First-principles data

Ti2MnCoPt2Al2 [P-4m2] by r²SCAN => shear modulus 102 GPa, Young's modulus 262 GPa, Poisson ratio 0.28, density 9.84 g/cm³, hydrostatic bulk modulus 195 GPa, universal anisotropy index 0.35